Simulation summary

Calculations on Sc4Rh7Ge6 (space group Im-3m) with r2SCAN meta-GGA yield a unit cell volume (34 atoms) of 535.8 Å³.
With SevenNet-l3i5 (machine-learned potential), we obtain for BiCuO₂ (space group No. 99) a unit cell volume of 58.99 Å³ and a number of formula units Z of 1.
With r2SCAN meta-GGA, we obtain for ZnGeC (space group P-3m1) a unit cell volume (12 atoms) of 178.4 Å³.
With r²SCAN+U+rVV10, we obtain for NaMnO2 (space group Pmmn) a unit cell volume of 85.04 Å³ and a number of atoms in the cell of 8.
With r²SCAN+rVV10, we obtain for Nb2SeI6 (space group P-1) a unit cell volume of 641.0 Å³, a number of atoms in the cell of 18 and a volume per atom of 35.61 Å³.
With HSE06 hybrid DFT, we obtain for Ga₃InSbAs₃ (space group No. 6) a unit cell volume of 205.8 Å³, a number of formula units Z of 1 and a volume per atom of 25.72 Å³.
Calculations on LiSi₁₁BO₂₄ (space group No. 5) with r2SCAN meta-GGA yield a unit cell volume (Z = 2) of 892.4 Å³.
With PET-OMat-S (machine-learned potential), we obtain for AlPtCoMn (space group No. 216) a unit cell volume (16 atoms) of 213.5 Å³ and a volume per atom of 13.34 Å³.